We ran r2SCAN on EuC2 (C2/c) and found that its heat of formation is -0.18 eV atom⁻¹. Experimentally, EuC2 (phase not stated) has a formation enthalpy of -15 kcal/mol (298 K).
When Cd4MgSe5 (R-3m) is calculated with HSE06, the heat of formation is -0.76 eV atom⁻¹.
When Sr3Fe2RuO9 (P-3m1) is calculated with r2SCAN, the heat of formation is -2.23 eV atom⁻¹.
When Sn15SiO32 (Fmmm) is calculated with B3LYP, the heat of formation is -1.70 eV atom⁻¹.
We ran PBEsol on KGe2H3O5 (P1) and found that its heat of formation is -1.24 eV atom⁻¹.
When Rb2Co2RhS4 (Fmmm) is calculated with r2SCAN, the heat of formation is -0.83 eV atom⁻¹.
When LiTiO2 (P-1) is calculated with r2SCAN+U, the heat of formation is -2.84 eV atom⁻¹.
We ran r2SCAN on InCrO4Cl (C2/m) and found that its heat of formation is -1.71 eV atom⁻¹.